DFT results

| Compound | Symmetry | Case | Functional | Remark | Result |
|---|---|---|---|---|---|
| CrNb4S8 | P63/mmc | dilute Co solute | r²SCAN | it replaces Cr; with a chemical potential of -2.48 eV for the replaced atom | dissolution energy from the elemental solute -1.12 eV |
| amorphous Sn57In20Ga14Zn9 oxide | - | - | r2SCAN+rVV10 | a learned potential made the glass | phonon heat capacity C_v(100 K) in the harmonic approximation 0.163 kJ/(kg K); phonon heat capacity C_v(150 K) in the harmonic approximation 0.244 kJ/(kg K); phonon heat capacity C_v(200 K) in the harmonic approximation 0.307 kJ/(kg K); phonon heat capacity C_v(250 K) in the harmonic approximation 0.354 kJ/(kg K); phonon heat capacity C_v(300 K) in the harmonic approximation 0.388 kJ/(kg K); phonon heat capacity C_v(400 K) in the harmonic approximation 0.432 kJ/(kg K) |